orthorhombic Al₂Sc₃N₅ (Immm) was studied in DFT-PBEsol, where its volume of the conventional unit cell equals 202.5 Å³ and its number of formula units Z equals 2. stannite HgCu₂GeS₄ (I-42m) was studied in vdW-DF3-opt1, where its volume of the conventional unit cell (16 atoms) equals 315.5 Å³ and its volume per atom equals 19.72 Å³. TiSi2 (Fm-3m) was studied in PET-OMAD-S (machine-learned potential), where its volume of the conventional unit cell equals 200.2 Å³ and its number of formula units Z equals 4. Within DFT (r2SCAN), Rb2CsKAg4S4 (C2/m) is found to have a volume of the conventional unit cell of 655.0 Å³ and a number of formula units Z of 2. LiAl(SO4)2 (P-4) was studied in PBE0, where its volume of the conventional unit cell (Z = 1) equals 183.5 Å³. Within DFT-PBEsol, tetragonal NiZnY₂B₂N₂ (P-4m2) is found to have a volume of the conventional unit cell (8 atoms) of 92.46 Å³. CaMgCu (P-62m) was studied in DFT (r2SCAN), where its volume of the conventional unit cell equals 204.1 Å³, its number of formula units Z equals 3 and its volume per atom equals 22.68 Å³. Within DFT (r2SCAN), tetragonal B₄AsP₃ (I-42m) is found to have a volume of the conventional unit cell of 194.1 Å³ and a number of atoms in the cell of 16. Within DFT (r2SCAN), wadeite-type HfK₂Si₃O₉ is found to have a volume of the conventional unit cell (30 atoms) of 421.5 Å³ and a volume per atom of 14.05 Å³. Within DFT (r2SCAN), cubic Ru₃HfB (Pm-3m) is found to have a volume of the conventional unit cell of 68.45 Å³ and a number of formula units Z of 1. Li2ZnNi3O8 (P213) was studied in DFT (r2SCAN), where its volume of the conventional unit cell equals 516.3 Å³, its number of formula units Z equals 4 and its volume per atom equals 9.220 Å³. triclinic Ge₃HS₅Cl (P1) was studied in r2SCAN+D4, where its volume of the conventional unit cell equals 256.8 Å³ and its number of formula units Z equals 1. Within PET-OMat-S (machine-learned potential), monoclinic SnK₂Cl₆ is found to have a volume of the conventional unit cell of 564.0 Å³, a number of formula units Z of 2 and a volume per atom of 31.33 Å³. Within PET-OMat-S (machine-learned potential), orthorhombic RuTi₂Si₂ (Immm) is found to have a volume of the conventional unit cell (Z = 2) of 148.6 Å³. 211 MAX phase AlNb₂C was studied in DFT (r2SCAN), where its volume of the conventional unit cell equals 116.3 Å³, its number of atoms in the cell equals 8 and its volume per atom equals 14.54 Å³. hexagonal AgBa₂LiSb₂ (P-6m2) was studied in hybrid DFT (HSE06), where its volume of the conventional unit cell (6 atoms) equals 190.6 Å³. Within AM05, tetragonal ZnAgGaPt (P4mm) is found to have a volume of the conventional unit cell of 61.87 Å³ and a number of atoms in the cell of 4. orthorhombic Bi₂S₃ was studied in r2SCAN+rVV10, where its volume of the conventional unit cell equals 501.8 Å³ and its number of atoms in the cell equals 20. Mg3NSb (Pm-3m) was studied in DFT-PBEsol, where its volume of the conventional unit cell equals 81.73 Å³ and its number of atoms in the cell equals 5. Within DFT (r2SCAN), orthorhombic ZnHg₃Te₄ (Amm2) is found to have a volume of the conventional unit cell of 539.9 Å³ and a number of formula units Z of 2. Within DFT-PBEsol, Fe2CoPtNi4 (Pmm2) is found to have a volume of the conventional unit cell (8 atoms) of 90.18 Å³ and a volume per atom of 11.27 Å³. Cs3Ag2I (P4/mmm) was studied in DFT (LDA) (remark: doubtful: it relaxed to a cell whose proportions differ from the given one's by over 8%), where its volume of the conventional unit cell equals 234.6 Å³, its number of atoms in the cell equals 6 and its volume per atom equals 39.10 Å³. Within DFT (r2SCAN), cubic Zn₃PbS₄ (P-43m) is found to have a volume of the conventional unit cell (8 atoms) of 184.5 Å³. Cu2B2O5 (P-1) was studied in DFT (r2SCAN), where its volume of the conventional unit cell equals 183.4 Å³ and its number of formula units Z equals 2. Within DFT-PBEsol, monoclinic Ga₂Sr₅ (C2/c) is found to have a volume of the conventional unit cell of 1085 Å³ and a number of formula units Z of 4. Within DFT (r2SCAN), tetragonal RhTi₂ (I4/mmm) is found to have a volume of the conventional unit cell (Z = 2) of 91.20 Å³ and a volume per atom of 15.20 Å³. monoclinic SnPd₃O₈ (P2₁/c) was studied in r2SCANh, where its volume of the conventional unit cell (24 atoms) equals 257.3 Å³. rhombohedral SrYb₂P₂O₈ (R-3m) was studied in r2SCAN+rVV10, where its volume of the conventional unit cell (hexagonal axes, 39 atoms) equals 458.2 Å³. Within DFT (r2SCAN), AgIn(SeO4)2 (C2/m) is found to have a volume of the conventional unit cell of 350.2 Å³ and a number of formula units Z of 2. Within SevenNet-l3i5 (machine-learned potential), orthorhombic MoSrO₄ (Cmcm) is found to have a volume of the conventional unit cell of 416.2 Å³ and a number of formula units Z of 4. Within PET-MAD-S 1.6 (machine-learned potential), tetragonal InAg₃ (I4/mmm) is found to have a volume of the conventional unit cell (8 atoms) of 147.3 Å³ and a volume per atom of 18.42 Å³. Within rMS-RPBEl, cubic Zn₇Hf (Fm-3m) is found to have a volume of the conventional unit cell (Z = 4) of 504.7 Å³.